Sc3TeS (P21/m) by DFT (r2SCAN) -> volume of the conventional unit cell (Z = 2) 212.0 Å³
In3Ga2AlAsN5 (P3m1) by PET-OMAD-S+D3(BJ) (machine-learned potential) -> cell volume 351.5 Å³, number of atoms in the cell 24